r2SCAN+rVV10 run on ordered MoSe₁.₅S₀.₅ (#187) finished: heat capacity at constant volume (50 K) = 12.3 J/(mol K), heat capacity at constant volume (100 K) = 35.4 J/(mol K), heat capacity at constant volume (200 K) = 59.4 J/(mol K), heat capacity at constant volume (298 K) = 66.9 J/(mol K), heat capacity at constant volume (600 K) = 72.9 J/(mol K), heat capacity at constant volume (1000 K) = 74.1 J/(mol K)
r²SCAN run on Ru₂O₃F₃ (#148) finished: heat capacity at constant volume (50 K) = 19.2 J/(mol K), heat capacity at constant volume (100 K) = 63.2 J/(mol K), heat capacity at constant volume (200 K) = 125.6 J/(mol K), heat capacity at constant volume (298 K) = 156.0 J/(mol K), heat capacity at constant volume (600 K) = 185.6 J/(mol K), heat capacity at constant volume (1000 K) = 194.4 J/(mol K)
r²SCAN run on CuCrTeO6 (P42nm) finished: heat capacity at constant volume (50 K) = 14.4 J/(mol K), heat capacity at constant volume (100 K) = 56.7 J/(mol K), heat capacity at constant volume (200 K) = 126.9 J/(mol K), heat capacity at constant volume (298 K) = 165.6 J/(mol K), heat capacity at constant volume (600 K) = 206.1 J/(mol K), heat capacity at constant volume (1000 K) = 217.8 J/(mol K)
r²SCAN run on Ca2ZnBiN (P4/mmm) finished: heat capacity at constant volume (50 K) = 38.0 J/(mol K), heat capacity at constant volume (100 K) = 75.0 J/(mol K), heat capacity at constant volume (200 K) = 105.5 J/(mol K), heat capacity at constant volume (298 K) = 115.0 J/(mol K), heat capacity at constant volume (600 K) = 122.0 J/(mol K), heat capacity at constant volume (1000 K) = 124.0 J/(mol K)
r²SCAN run on Rh2As (Fm-3m) finished: heat capacity at constant volume (50 K) = 16.2 J/(mol K), heat capacity at constant volume (100 K) = 43.5 J/(mol K), heat capacity at constant volume (200 K) = 64.2 J/(mol K), heat capacity at constant volume (298 K) = 69.6 J/(mol K), heat capacity at constant volume (600 K) = 73.5 J/(mol K), heat capacity at constant volume (1000 K) = 74.4 J/(mol K)
r2SCAN+rVV10 run on CuAlSnSe4 (I-4) finished: heat capacity at constant volume (50 K) = 61.6 J/(mol K), heat capacity at constant volume (100 K) = 112.7 J/(mol K), heat capacity at constant volume (200 K) = 151.2 J/(mol K), heat capacity at constant volume (298 K) = 163.1 J/(mol K), heat capacity at constant volume (600 K) = 171.5 J/(mol K), heat capacity at constant volume (1000 K) = 173.6 J/(mol K)
r2SCAN+rVV10 run on Tl₂Au₂P₂Se₆ (#12) finished: heat capacity at constant volume (50 K) = 155 J/(mol K), heat capacity at constant volume (100 K) = 212 J/(mol K), heat capacity at constant volume (200 K) = 260 J/(mol K), heat capacity at constant volume (298 K) = 278 J/(mol K), heat capacity at constant volume (600 K) = 294 J/(mol K), heat capacity at constant volume (1000 K) = 298 J/(mol K)
r²SCAN run on CaY₂Si₂S₈ (#9) finished: heat capacity at constant volume (50 K) = 72 J/(mol K), heat capacity at constant volume (100 K) = 161 J/(mol K), heat capacity at constant volume (200 K) = 247 J/(mol K), heat capacity at constant volume (298 K) = 282 J/(mol K), heat capacity at constant volume (600 K) = 312 J/(mol K), heat capacity at constant volume (1000 K) = 320 J/(mol K)
r²SCAN run on BaPbGeO₄ (#19) finished: heat capacity at constant volume (50 K) = 43.4 J/(mol K), heat capacity at constant volume (100 K) = 81.9 J/(mol K), heat capacity at constant volume (200 K) = 121.8 J/(mol K), heat capacity at constant volume (298 K) = 142.1 J/(mol K), heat capacity at constant volume (600 K) = 163.8 J/(mol K), heat capacity at constant volume (1000 K) = 170.8 J/(mol K)
r²SCAN run on Li₁₀PbSi₂O₁₀ (#12) finished: heat capacity at constant volume (50 K) = 44 J/(mol K), heat capacity at constant volume (100 K) = 129 J/(mol K), heat capacity at constant volume (200 K) = 297 J/(mol K), heat capacity at constant volume (298 K) = 398 J/(mol K), heat capacity at constant volume (600 K) = 515 J/(mol K), heat capacity at constant volume (1000 K) = 552 J/(mol K)
r²SCAN run on CsZn₄P₃ (#123) finished: heat capacity at constant volume (50 K) = 74.4 J/(mol K), heat capacity at constant volume (100 K) = 129.6 J/(mol K), heat capacity at constant volume (200 K) = 173.6 J/(mol K), heat capacity at constant volume (298 K) = 187.2 J/(mol K), heat capacity at constant volume (600 K) = 196.0 J/(mol K), heat capacity at constant volume (1000 K) = 198.4 J/(mol K)
r²SCAN run on Au₂Al (#62) finished: heat capacity at constant volume (50 K) = 36.0 J/(mol K), heat capacity at constant volume (100 K) = 55.8 J/(mol K), heat capacity at constant volume (200 K) = 68.4 J/(mol K), heat capacity at constant volume (298 K) = 71.7 J/(mol K), heat capacity at constant volume (600 K) = 74.1 J/(mol K), heat capacity at constant volume (1000 K) = 74.4 J/(mol K)
r²SCAN run on Dy₃CuGeS₇ (#173) finished: heat capacity at constant volume (50 K) = 77 J/(mol K), heat capacity at constant volume (100 K) = 163 J/(mol K), heat capacity at constant volume (200 K) = 245 J/(mol K), heat capacity at constant volume (298 K) = 271 J/(mol K), heat capacity at constant volume (600 K) = 292 J/(mol K), heat capacity at constant volume (1000 K) = 296 J/(mol K)
r2SCAN+rVV10 run on CrVS4 (P-6m2) finished: heat capacity at constant volume (50 K) = 14.4 J/(mol K), heat capacity at constant volume (100 K) = 52.2 J/(mol K), heat capacity at constant volume (200 K) = 106.8 J/(mol K), heat capacity at constant volume (298 K) = 127.2 J/(mol K), heat capacity at constant volume (600 K) = 143.4 J/(mol K), heat capacity at constant volume (1000 K) = 147.6 J/(mol K)
r2SCAN+rVV10 run on ordered BaTe₀.₅Se₂.₅ (#8) finished: heat capacity at constant volume (50 K) = 53.6 J/(mol K), heat capacity at constant volume (100 K) = 81.2 J/(mol K), heat capacity at constant volume (200 K) = 94.0 J/(mol K), heat capacity at constant volume (298 K) = 97.2 J/(mol K), heat capacity at constant volume (600 K) = 99.2 J/(mol K), heat capacity at constant volume (1000 K) = 99.6 J/(mol K)
r²SCAN run on CaWO₄ (#13) finished: heat capacity at constant volume (50 K) = 19.2 J/(mol K), heat capacity at constant volume (100 K) = 49.2 J/(mol K), heat capacity at constant volume (200 K) = 89.4 J/(mol K), heat capacity at constant volume (298 K) = 111.6 J/(mol K), heat capacity at constant volume (600 K) = 136.8 J/(mol K), heat capacity at constant volume (1000 K) = 144.6 J/(mol K) [experiment: CaWO4 (I41/a): heat capacity 114.14 J/(mol K) (single crystal, 298 K)]
r²SCAN run on LaZnSn (#194) finished: heat capacity at constant volume (50 K) = 34.2 J/(mol K), heat capacity at constant volume (100 K) = 58.8 J/(mol K), heat capacity at constant volume (200 K) = 70.2 J/(mol K), heat capacity at constant volume (298 K) = 72.6 J/(mol K), heat capacity at constant volume (600 K) = 74.4 J/(mol K), heat capacity at constant volume (1000 K) = 74.7 J/(mol K)
r2SCAN+rVV10 run on LaMg3As3 (R-3) finished: heat capacity at constant volume (50 K) = 46.2 J/(mol K), heat capacity at constant volume (100 K) = 104.3 J/(mol K), heat capacity at constant volume (200 K) = 149.8 J/(mol K), heat capacity at constant volume (298 K) = 162.4 J/(mol K), heat capacity at constant volume (600 K) = 171.5 J/(mol K), heat capacity at constant volume (1000 K) = 173.6 J/(mol K)
r²SCAN run on SrCa3S4 (Cmmm) finished: heat capacity at constant volume (50 K) = 37.6 J/(mol K), heat capacity at constant volume (100 K) = 112.8 J/(mol K), heat capacity at constant volume (200 K) = 169.6 J/(mol K), heat capacity at constant volume (298 K) = 185.6 J/(mol K), heat capacity at constant volume (600 K) = 196.0 J/(mol K), heat capacity at constant volume (1000 K) = 198.4 J/(mol K)
r²SCAN run on Bi2(SeO4)(TeO3)2 (C2/c) finished: heat capacity at constant volume (50 K) = 86 J/(mol K), heat capacity at constant volume (100 K) = 159 J/(mol K), heat capacity at constant volume (200 K) = 244 J/(mol K), heat capacity at constant volume (298 K) = 291 J/(mol K), heat capacity at constant volume (600 K) = 346 J/(mol K), heat capacity at constant volume (1000 K) = 363 J/(mol K)
r²SCAN run on NaCu₂O₂ (#62) finished: heat capacity at constant volume (50 K) = 20.0 J/(mol K), heat capacity at constant volume (100 K) = 50.0 J/(mol K), heat capacity at constant volume (200 K) = 86.0 J/(mol K), heat capacity at constant volume (298 K) = 103.0 J/(mol K), heat capacity at constant volume (600 K) = 118.5 J/(mol K), heat capacity at constant volume (1000 K) = 122.5 J/(mol K)
r²SCAN run on RbBiF₆ (#148) finished: heat capacity at constant volume (50 K) = 65.6 J/(mol K), heat capacity at constant volume (100 K) = 110.4 J/(mol K), heat capacity at constant volume (200 K) = 152.8 J/(mol K), heat capacity at constant volume (298 K) = 172.8 J/(mol K), heat capacity at constant volume (600 K) = 191.2 J/(mol K), heat capacity at constant volume (1000 K) = 196.8 J/(mol K)
r2SCAN+rVV10 run on HoBi (#225) finished: heat capacity at constant volume (50 K) = 29.0 J/(mol K), heat capacity at constant volume (100 K) = 42.8 J/(mol K), heat capacity at constant volume (200 K) = 48.0 J/(mol K), heat capacity at constant volume (298 K) = 49.0 J/(mol K), heat capacity at constant volume (600 K) = 49.6 J/(mol K), heat capacity at constant volume (1000 K) = 49.8 J/(mol K)
r²SCAN run on NaTbP2S6 (P-1) finished: heat capacity at constant volume (50 K) = 61 J/(mol K), heat capacity at constant volume (100 K) = 126 J/(mol K), heat capacity at constant volume (200 K) = 187 J/(mol K), heat capacity at constant volume (298 K) = 214 J/(mol K), heat capacity at constant volume (600 K) = 239 J/(mol K), heat capacity at constant volume (1000 K) = 245 J/(mol K)
r²SCAN run on ZnC₄O₄·2H₂O (#15) finished: heat capacity at constant volume (50 K) = 40 J/(mol K), heat capacity at constant volume (100 K) = 96 J/(mol K), heat capacity at constant volume (200 K) = 160 J/(mol K), heat capacity at constant volume (298 K) = 202 J/(mol K), heat capacity at constant volume (600 K) = 273 J/(mol K), heat capacity at constant volume (1000 K) = 315 J/(mol K)